{"compound": "hexagonal LaAg3Zn2", "space_group": "P6/mmm, hexagonal", "method": "r²SCAN", "E above hull [meV atom⁻¹]": 33, "crystal binding energy relative to isolated atoms [eV per atom]": 2.81, "DOS at E_F [per eV per atom]": 0.52, "band-structure Sommerfeld coefficient γ_band [mJ/(mol K²)]": 7.32, "density [g/cm³]": 8.23}
{"compound": "tetragonal Hf2PtCu3", "space_group": "P4mm, tetragonal", "method": "r²SCAN", "E above hull [meV atom⁻¹]": 68, "crystal binding energy relative to isolated atoms [eV per atom]": 5.47, "DOS at E_F [per eV per atom]": 0.31, "band-structure Sommerfeld coefficient γ_band [mJ/(mol K²)]": 4.38, "density [g/cm³]": 13.24, "formation energy with SOC [eV per atom]": -0.451}
{"compound": "MgNi4Zn3", "space_group": "P4/mmm", "method": "r²SCAN", "E above hull [meV atom⁻¹]": 20, "crystal binding energy relative to isolated atoms [eV per atom]": 3.31, "DOS at E_F [per eV per atom]": 0.27, "band-structure Sommerfeld coefficient γ_band [mJ/(mol K²)]": 4.96, "density [g/cm³]": 7.89}
{"compound": "rhombohedral Zr4AsP3", "space_group": "R-3m, rhombohedral", "method": "r²SCAN", "E above hull [meV atom⁻¹]": 65, "crystal binding energy relative to isolated atoms [eV per atom]": 5.94, "DOS at E_F [per eV per atom]": 0.43, "band-structure Sommerfeld coefficient γ_band [mJ/(mol K²)]": 8.16, "density [g/cm³]": 5.83}
{"compound": "monoclinic Ti2PdSi2", "space_group": "C2/m, monoclinic", "method": "r²SCAN", "E above hull [meV atom⁻¹]": 76, "crystal binding energy relative to isolated atoms [eV per atom]": 5.32, "DOS at E_F [per eV per atom]": 0.55, "band-structure Sommerfeld coefficient γ_band [mJ/(mol K²)]": 6.50, "density [g/cm³]": 5.71}
{"compound": "Ba4CaTa3O12", "space_group": "Im-3m", "method": "r²SCAN", "E above hull [meV atom⁻¹]": 50, "crystal binding energy relative to isolated atoms [eV per atom]": 6.66, "DOS at E_F [per eV per atom]": 0.27, "band-structure Sommerfeld coefficient γ_band [mJ/(mol K²)]": 12.8, "density [g/cm³]": 7.64, "formation energy with SOC [eV per atom]": -3.255}
{"compound": "orthorhombic Sc2NiPt2", "space_group": "Immm, orthorhombic", "method": "r²SCAN", "E above hull [meV atom⁻¹]": 105, "crystal binding energy relative to isolated atoms [eV per atom]": 5.77, "DOS at E_F [per eV per atom]": 0.91, "band-structure Sommerfeld coefficient γ_band [mJ/(mol K²)]": 10.75, "density [g/cm³]": 10.33, "formation energy with SOC [eV per atom]": -0.953}
{"compound": "rhombohedral Cr2GeVTe6", "space_group": "R3, rhombohedral", "method": "r2SCAN+rVV10", "E above hull [meV atom⁻¹]": 109, "crystal binding energy relative to isolated atoms [eV per atom]": 3.46, "DOS at E_F [per eV per atom]": 0.37, "band-structure Sommerfeld coefficient γ_band [mJ/(mol K²)]": 8.6, "density [g/cm³]": 6.35, "formation energy with SOC [eV per atom]": -0.306}
{"compound": "tetragonal Ti8Pd3Ag", "space_group": "P4/mmm, tetragonal", "method": "r²SCAN", "E above hull [meV atom⁻¹]": 7, "crystal binding energy relative to isolated atoms [eV per atom]": 4.73, "DOS at E_F [per eV per atom]": 0.61, "band-structure Sommerfeld coefficient γ_band [mJ/(mol K²)]": 17.2, "density [g/cm³]": 6.89}
{"compound": "LaYPd5Ge2", "space_group": "P4/mmm", "method": "r²SCAN", "E above hull [meV atom⁻¹]": 62, "crystal binding energy relative to isolated atoms [eV per atom]": 4.86, "DOS at E_F [per eV per atom]": 0.37, "band-structure Sommerfeld coefficient γ_band [mJ/(mol K²)]": 7.83, "density [g/cm³]": 9.06}
{"compound": "monoclinic Ti4Ni2In5", "space_group": "P2/m, monoclinic", "method": "r²SCAN", "E above hull [meV atom⁻¹]": 19, "crystal binding energy relative to isolated atoms [eV per atom]": 3.96, "DOS at E_F [per eV per atom]": 0.37, "band-structure Sommerfeld coefficient γ_band [mJ/(mol K²)]": 9.7, "density [g/cm³]": 7.40}
{"compound": "hexagonal PrRu3B2", "space_group": "P6/mmm, hexagonal", "method": "r²SCAN", "E above hull [meV atom⁻¹]": 52, "DOS at E_F [per eV per atom]": 0.61, "band-structure Sommerfeld coefficient γ_band [mJ/(mol K²)]": 8.58, "density [g/cm³]": 9.54}